Computed values

The (011) surface of La7GdO12 [I212121] (ending in Gd over 3 O, from the bulk band edges) was studied in DFT (r2SCAN), where its surface electron affinity equals 0.7 eV. Within hybrid DFT (HSE06), the orthorhombic ordered MgSe<sub>0.75</sub>S<sub>0.25</sub>(110) surface [No. 31] (top layer MgSe, then MgSe and MgSe, from the bulk band edges) is found to have a surface electron affinity of 3.0 eV. Within DFT (PBEsol), the (100) surface of BaPb2F5I [P4/nmm] (12.0 Å film) is found to have a surface electron affinity of 3.5 eV. Within DFT (LDA), the trirutile-type MgBi<sub>2</sub>O<sub>6</sub>(001) surface (14.7 Å film) is found to have a surface electron affinity of 6.7 eV. Within DFT (PBEsol), a neutral Sn-on-Se antisite defect (site 2 of 2) in a sheet of Sn<sub>3</sub>S<sub>2</sub>Se<sub>4</sub> (27-atom cell) (remark: doubtful) is found to have an electron affinity of 4.8 eV. Within hybrid DFT (HSE06), the monoclinic ZrSnF<sub>6</sub>(010) surface [No. 13] (top layer Sn, then 2 F, from the bulk band edges) is found to have a surface electron affinity of 1.7 eV. Within DFT (LDA), the monoclinic Cs<sub>2</sub>CaCd<sub>2</sub>S<sub>4</sub>(010) surface [No. 12] (4.2 Å film) is found to have a surface electron affinity of 2.9 eV. The (010) surface of C24H22Na2O12P4 [P-1] (ending in O over H, H, C (out of CO) and O, from the bulk band edges) was studied in hybrid DFT (HSE06), where its surface electron affinity equals 3.3 eV. Within hybrid DFT (HSE06), the (11-3) surface of Y2CoCrO6 [P21/c] (ending in 3 O over O, from the bulk band edges) is found to have a surface electron affinity of 3.5 eV. Within HSE06+D3(BJ), an ultrathin sheet of monoclinic Bi<sub>3</sub>InSb<sub>2</sub>Te<sub>9</sub> [No. 8] (1 layer) (remark: doubtful) is found to have a surface electron affinity of 4.4 eV. Within hybrid DFT (HSE06), the monoclinic K<sub>2</sub>Na<sub>2</sub>IrO<sub>4</sub>(001) surface [No. 14] (top layer a half layer of K, then O, Na<sub>2</sub>O, KIrO, O, O, KIrO, Na<sub>2</sub>O, O and 2 K, from the bulk band edges) is found to have a surface electron affinity of 0.8 eV. the tetragonal Ag<sub>3</sub>PO<sub>4</sub>(112) surface [No. 121] (top layer 3 O, then Ag<sub>3</sub>P, from the bulk band edges) was studied in hybrid DFT (HSE06), where its surface electron affinity equals 5.3 eV. The (100) surface of sulvanite-type Cu3TaS4 [P-43m] (ending in half a plane of Cu over 2 S, from the bulk band edges) was studied in DFT (r2SCAN), where its surface electron affinity equals 2.6 eV. Within hybrid DFT (HSE06), the (100) surface of LaAgO [P4/nmm] (8.0 Å film) is found to have a surface electron affinity of 2.3 eV. the monoclinic Ba<sub>2</sub>Sn<sub>3</sub>O<sub>8</sub>(110) surface [No. 12] (top layer O, then O and Ba, from the bulk band edges) was studied in DFT (r2SCAN), where its surface electron affinity equals 2.5 eV. Within hybrid DFT (HSE06), the monoclinic La<sub>2</sub>CoMnO<sub>6</sub>(010) surface (5.4 Å film) is found to have a surface electron affinity of 4.4 eV. Within r²SCAN+rVV10, the (100) surface of HfSe3 [P21/m] (ending in Se over Se and Hf, from the bulk band edges) is found to have a surface electron affinity of 4.7 eV. The (310) surface of Mg3ZnO4 [Pm-3m] (ending in MgZnO2 over Mg2O2, from the bulk band edges) was studied in hybrid DFT (HSE06), where its surface electron affinity equals 1.3 eV. Within hybrid DFT (HSE06), Cd on the In site (site 3 of 6) in a sheet of ordered In<sub>0.75</sub>Ga<sub>0.25</sub>Te<sub>0.125</sub>Se<sub>0.875</sub> (1 in 12) (remark: doubtful) is found to have an electron affinity of 5.5 eV. Within hybrid DFT (HSE06), the monoclinic Ca<sub>2</sub>CrNbO<sub>6</sub>(10-1) surface [No. 14] (top layer 2 O, then O, from the bulk band edges) is found to have a surface electron affinity of 2.7 eV. the tetragonal Sr<sub>2</sub>NiWO<sub>6</sub>(101) surface [No. 87] (top layer a half layer of Ni, then O, from the bulk band edges) was studied in r²SCAN+U, where its surface electron affinity equals 1.5 eV. Within HISS, the monoclinic La<sub>2</sub>Ti<sub>2</sub>O<sub>7</sub>(110) surface [No. 12] (5.8 Å film) is found to have a surface electron affinity of 1.8 eV. the trigonal ordered Ga<sub>0.75</sub>Al<sub>0.25</sub>P<sub>0.25</sub>As<sub>0.75</sub>(11-20) surface [No. 156] (7.9 Å film) was studied in AM05, where its surface electron affinity equals 3.6 eV. Within DFT (PBEsol), the (100) surface of Cd2Zn3SSe4 [C2] (9.1 Å film) is found to have a surface electron affinity of 4.4 eV. Within hybrid DFT (HSE06), the (101) surface of SnF4 [I41/amd] (ending in F over F and 2 F, from the bulk band edges) is found to have a surface electron affinity of 6.4 eV. the monoclinic KO<sub>3</sub>I(100) surface [No. 11] (8.3 Å film) was studied in hybrid DFT (HSE06), where its surface electron affinity equals 2.5 eV. the triclinic Mn<sub>3</sub>Fe<sub>4</sub>V<sub>6</sub>O<sub>24</sub>(001) surface [No. 2] (top layer a half layer of O, then Fe, from the bulk band edges) was studied in r²SCAN+U, where its surface electron affinity equals 5.0 eV. Within HSE06+D3(BJ), an ultrathin sheet of monoclinic ordered PtS<sub>0.5</sub>Te<sub>1.5</sub> [No. 12] (1 layer) is found to have a surface electron affinity of 4.2 eV. Within HSE12s, the rhombohedral RbNbCl<sub>6</sub>(11-20) surface [No. 166] (4.8 Å film) is found to have a surface electron affinity of 4.8 eV. The (101) surface of CdSbS2Br [C2/m] (ending in S over S and Br, from the bulk band edges) was studied in hybrid DFT (HSE06), where its surface electron affinity equals 4.4 eV. the rhombohedral Ba<sub>3</sub>V<sub>2</sub>Se<sub>8</sub>(10-11) surface [No. 166] (top layer a half layer of Ba, then BaSe, from the bulk band edges) was studied in r²SCAN+rVV10, where its surface electron affinity equals 3.4 eV. the triclinic Cu<sub>3</sub>(AsO<sub>4</sub>)<sub>2</sub>(100) surface [No. 2] (top layer a half layer of Cu, then O, O, Cu, O and As, from the bulk band edges) was studied in hybrid DFT (HSE06), where its surface electron affinity equals 4.3 eV.